Calculated properties

Crystal & Space group & System & Theory & Remark & Result \\
\hline
InBi(001) (P4/nmm)/NiAl(110) (Pm-3m) & - & - & r2SCAN+rVV10 & - & work of separation 1.16 J m-2; shortest interatomic distance across the interface 2.59 Å; junction contact potential -0.56 eV \\
AcFeO$_3$ & Pm-3m, No. 221 & - & r2SCAN+U & - & atomic volume 12.6 Å³/atom \\
Cs$_2$RuO$_2$F$_4$ & C2/m, No. 12 & - & r²SCAN & - & shortest Ru–O bond length 1.71 Å; shortest Ru–F bond length 1.98 Å; shortest Cs–F bond length 3.10 Å \\
zinc-blende InP & F-43m & Mg on In's site next to Mg on In's site & HSE & the host may rearrange around Mg_In–Mg_In(0) & (2-/0) CTL above the VBM 0.10 eV; (2-/0) CTL below the CBM 1.25 eV \\
(130)-oriented ZnTi$_6$N$_4$ surface & Cmcm, No. 63 & top layer half a plane of Zn, then 3 Ti & r²SCAN & - & work function Φ 3.50 eV \\
Zr$_3$CBi & Cmcm, No. 63 & - & r²SCAN & - & ρλ product along the least favorable axis 35.0 ×10⁻¹⁶ Ω m² \\
Ca$_3$(BO$_3$)P & P6$_3$/mmc, No. 194 & - & r²SCAN & - & hull distance 0.0 meV per atom; cohesive energy 5.65 eV/atom; mass density 2.66 g/cc \\
In3Ga2As5 & I-4m2 & - & r2SCANh & - & calculated E$_{gap}$ 0.67 eV \\
Nb$_2$V$_3$As$_2$ & C2/m, No. 12 & - & r²SCAN & - & average atomic basin volume of niobium from Bader analysis 16.5 Å^3; average atomic basin volume of vanadium from Bader analysis 11.7 Å^3; average atomic basin volume of arsenic from Bader analysis 19.3 Å^3 \\
(10-3)-oriented LaCuOI$_2$ surface & P2$_1$/m, No. 11 & - & r²SCAN & - & γ$_{surf}$ 0.34 J m-2 \\
AlB2-type YB$_2$ & P6/mmm, No. 191 & - & r²SCAN & - & lightness in the CIE L*a*b* color space 65; a* coordinate in CIELAB color space 0.00; b* (CIELAB color) 6; C*$_{ab}$ 6 \\
In$_4$PAs$_3$ & P-4m2, No. 115 & - & PET-OMAD-S (machine-learned potential) & - & polycrystalline shear modulus in the Voigt-Reuss-Hill approximation 26.39 GPa; VRH-averaged elastic modulus E 68.36 GPa; elastic tensor component C$_{11}$ 97.59 GPa; elastic tensor component C$_{12}$ 25.23 GPa; elastic tensor component C$_{13}$ 44.19 GPa; elastic tensor component C$_{33}$ 77.77 GPa \\
β-Ga2O3 & C2/m & Al on Ga's site next to Al on Ga's site & HSE & - & pairing energy (> 0 is attractive) for Al$_{\mathrm{Ga}}$ (q = 0) + Al$_{\mathrm{Ga}}$ (q = 0) ⇌ (Al$_{\mathrm{Ga}}$-Al$_{\mathrm{Ga}}$) (q = 0) 0.00 eV \\
As8Te9 & R-3m & - & r2SCAN+rVV10 & may be too low, without LO-TO splitting & largest phonon frequency in the Brillouin zone 226 1/cm \\
Zr$_5$ZnBi$_3$ & P6$_3$/mcm, No. 193 & - & r²SCAN & - & atomic volume 22.1 Å³/atom \\
Ti$_4$FeZn & P4/mmm, No. 123 & - & optB86b-vdW & - & D(E) averaged from about 0.2 eV below to about 0.2 eV above E$_F$ 0.684 states/eV per atom \\
NiPdF$_6$ & R-3, No. 148 & F vacancy (V$_{\mathrm{F}}$) diffusion, ion charge: -1, path: the easiest & r2SCAN+U on a learned potential's paths & - & migration barrier E$_m$ 1.06 eV \\
HfZrMnIr & F-43m, No. 216 & neutral Hf vacancy (V$_{\mathrm{Hf}}$), Hf-rich & r²SCAN & ends as Mn on Hf's site beside a vacancy of Mn & formation energy without structural relaxation 4.48 eV \\
MoSi & P2$_1$3, No. 198 & - & rev-vdW-DF2 & - & ΔH$_f$ -0.29 eV/atom \\
Li$_2$Sc$_2$Se$_3$Te & C2, No. 5 & - & HSE06+BSE & - & binding energy E$_b$ of the lowest-energy direct exciton 0.727 eV; lowest optically allowed excitonic transition energy 2.428 eV \\
WRh$_3$ & P6$_3$/mmc, No. 194 & - & r²SCAN & - & W root mean square displacement (1D RMSD) at 298 K 0.052 Å; Rh root mean square displacement (1D RMSD) at 298 K 0.054 Å \\
F-43m YPtSb(110) on F-43m CdTe(110) & - & - & r2SCAN+rVV10 with HSE06 band edges & - & barrier height for holes going from the film to the substrate 1.60 eV; barrier height for electrons going from the substrate to the film 0.949 eV \\
SrBi$_6$V$_4$O$_{20}$ & P-1, No. 2 & neutral Sr vacancy (Vac$_{\mathrm{Sr}}$), Sr-rich & r²SCAN & - & defect formation enthalpy ΔH$_f$ 10.13 eV \\
MgAg$_4$Ga$_2$ & I4/mmm, No. 139 & - & r²SCAN & - & N_4d(E$_F$) of Ag in states/(eV·Ag atom) 0.037; N_4s(E$_F$) of Ga in states/(eV·Ga atom) 0.079; N_4p(E$_F$) of Ga in states/(eV·Ga atom) 0.26 \\